Calculated properties

formula	space group	system	method	result
cubic InV₄Se₈	F4̄3m	-	r2SCAN meta-GGA	n(In 5s) per atom summed over filled states 1.0; centroid of the occupied In 5s PDOS (E_VBM = 0) -6.80 eV; n(In 5p) per atom summed over filled states 1.6; n(V 3d) per atom summed over filled states 3.7; centroid of the occupied V 3d PDOS (E_VBM = 0) -2.01 eV; n(Se 4p) per atom summed over filled states 4.5
orthorhombic ScNb₂Mo	Immm	-	PET-MAD-S 1.6 (machine-learned potential)	min. optical phonon freq. at Γ (imag. as negative) 146.4 cm⁻¹
triclinic sodium manganese pyrophosphate	P1̄	-	r2SCAN+U	electron band mass 0.50 m0
orthorhombic MgAl₄S₇	Pmn2₁	-	r2SCAN shifted to the HSE06 gap	photon energy at which the direct absorption coefficient reaches 1 μm⁻¹ 4.27 eV; calculated absorption onset energy minus bandgap 0.21 eV; photon energy at which the direct absorption coefficient reaches 10 μm⁻¹ 5.03 eV; direct absorption coefficient at 589 nm 0.00 per μm; theoretical maximum power conversion efficiency of a 0.5 μm thick solar cell from direct absorption 0.0 %
tetragonal Sr₂AgAu₃Ga₄	P4̄m2	-	r2SCAN meta-GGA	Au–Ga nearest-neighbor distance 2.58 Å; Ag–Ga nearest-neighbor distance 2.62 Å; Sr–Au nearest-neighbor distance 3.41 Å
tetragonal LaAu₈Al₄	I4/mmm	-	r2SCAN meta-GGA	perceptual lightness L* 85; CIELAB red-green coordinate a* 0.00; yellowness (b*) 9; C*ab 9
alpha-beryllium iodide	Ibam	V_I defect	r2SCAN+rVV10 with HSE06 band edges	donor level (0/1+) above Ev 2.41 eV; donor level (0/1+) below Ec 2.37 eV; acceptor level (1−/0) above Ev 3.37 eV; acceptor level (1−/0) below Ec 1.41 eV
ZrPt9Sn2	P4/mmm	119Sn Mössbauer spectrum	r2SCAN meta-GGA	isomeric shift of Sn referred to CaSnO₃ or SnO₂ 1.42 mm/s; tin quadrupole splitting Δ -0.09 mm/s; principal component of the electric field gradient at the tin site 1.11 ×10²¹ V/m²; asymmetry parameter of the electric field gradient at Sn 0.00
trigonal Sr₃Mg₂Cu₂Sb₄	P3̄m1	-	HSE06 + spin-orbit coupling	ratio of electrical conductivity to relaxation time at 300 K without doping 1.9e-05 ×10¹⁸ per Ω m s; ratio of electrical conductivity to relaxation time at 600 K without doping 0.018 ×10¹⁸ per Ω m s; ratio of electrical conductivity to relaxation time at 900 K without doping 0.22 ×10¹⁸ per Ω m s
β-AlInₓGa₁₋ₓO₃ (x = 0.25)/β-(AlₓGa₁₋ₓ)₂O₃ (x = 0.375) heterojunction (substrate: β-AlIn₀.₂₅Ga₀.₇₅O₃(2̄01))	-	-	a dielectric-dependent hybrid + spin-orbit coupling	conduction band offset (β-Al₀.₇₅Ga₁.₂₅O₃ relative to β-AlIn₀.₂₅Ga₀.₇₅O₃) -0.062 eV; calculated Eg(β-AlIn₀.₂₅Ga₀.₇₅O₃) 5.769 eV; calculated Eg(β-Al₀.₇₅Ga₁.₂₅O₃) 5.784 eV
orthorhombic CaRhGa₂	Pnma	-	r2SCAN meta-GGA	n(Rh 4d) per atom summed over filled states 8.5; DOS-weighted average of E − EF over occupied Rh 4d states -2.72 eV; n(Ga 4s) per atom summed over filled states 1.2; DOS-weighted average of E − EF over occupied Ga 4s states -6.86 eV; n(Ga 4p) per atom summed over filled states 2.4; DOS-weighted average of E − EF over occupied Ga 4p states -3.03 eV
BaMg3(CO3)4	R32	-	r2SCAN meta-GGA	density of states effective mass for electrons 3.7 m0; effective density of states in the conduction band at 300 K 1.8e+20 per cm³; E_CB2 − E_CB1 0.10 eV; mh* 12 m0; effective hole mass for density of states calculations 8.9 m0; NV (300 K) 6.7e+20 per cm³
Ga2TaO3	P-31m	-	r2SCAN+rVV10	smallest principal plasma frequency ħω_p 2.25 eV; intermediate-to-maximum principal plasma frequency ratio 1; solar absorptance αs (flat surface) 35 %; light transmittance τv of a layer of thickness 10 nm under daylight illumination 72 %; plasmonic quality factor −ε1/ε2 at 633 nm 2.94; reflectance at 633 nm 64 %
AgIn2AsTe2	I-4m2	(116) surface, ending in AgIn2AsTe2 over AgIn2AsTe2, from the bulk band edges	HSE06 hybrid DFT	conduction band minimum below the vacuum level 4.8 eV
orthorhombic CrGeON	Pmc2₁	-	r2SCAN meta-GGA	average Cr Bader charge 0.84 e; average Ge Bader charge 2.14 e; average O Bader charge -1.35 e; average N Bader charge -1.64 e
LaSeF	P63/mmc	(0001) surface, ending in half a plane of LaF over Se	r2SCAN meta-GGA	half the trace of the surface stress tensor (tensile positive) 0.6 N/m